SrThN2 (space group P6_3/mmc) by r2SCAN → electron band mass 0.54 m₀